Calculated properties

Compound; Symmetry; Case; Theory; Electronic density of states near the Fermi level (within about 0.2 eV) [states/eV per atom]
Ba4Sr4Ca5; I4/m; (100) surface plane, 14.8 Å thin film; r2SCAN+D3(BJ); 1.360